Computed values

| compound | space group | theory | result |
|---|---|---|---|
| cobalt monogermanide | P6/mmm, no. 191 | r²SCAN | conventional cell volume 80.76 Å³; number of atoms in the cell 6 |
| NaAsSeTe | P3m1, no. 156 | PBE | unit cell volume 138.3 Å³; number of atoms in the cell 4; volume per atom 34.56 Å³ |
| gamma-lead(II) orthovanadate | - | r²SCAN | cell volume V (hexagonal axes, 39 atoms) 566.3 Å³; volume per atom 14.52 Å³ |
| NbAuAl$_2$ | P4/mmm, no. 123 | r²SCAN | cell volume (4 atoms) 64.32 Å³ |
| RbKZrF$_6$ | P$\bar{3}$1c, no. 163 | r²SCAN | volume of the unit cell (18 atoms) 370.4 Å³; volume per atom 20.58 Å³ |
| CuMnAsO$_6$ | P$\bar{3}$1c, no. 163 | r2SCAN+U | unit cell volume 170.3 Å³; number of atoms in the cell 18 |
| Zr$_2$GeSiO$_8$ | I$\bar{4}$, no. 82 | PBEsol | unit cell volume 242.5 Å³; number of formula units Z 2; volume per atom 10.11 Å³ |
| Ta6Ru7 | R-3m | PBEsol | volume of the conventional unit cell (hexagonal axes) 605.8 Å³; number of formula units Z 3 |
| Y$_{12}$Co$_6$Ag | Im$\bar{3}$, no. 204 | r²SCAN | unit cell volume 913.5 Å³; number of formula units Z 2 |
| K$_3$AgSn$_3$Se$_8$ | P4/nbm, no. 125 | r2SCAN+rVV10 | unit cell volume (30 atoms) 875.7 Å³ |
| Cs$_3$Au$_2$Br | Immm, no. 71 | LDA | unit cell volume 504.1 Å³; number of atoms in the cell 12 |
| Sr$_2$TeI$_2$ | P$\bar{3}$m1, no. 164 | rVV10 | unit cell volume 210.3 Å³; number of formula units Z 1; volume per atom 42.07 Å³ |